formula  functional  work per unit area to separate the interface into two free surfaces [J m-2]  shortest film–substrate distance [angstrom]  interfacial dipole shift [eV]
film of tetragonal LaOBr(001) on cubic NaBr(100), coincidence cell 2  r2SCAN+rVV10  0.161  3.46  -0.0567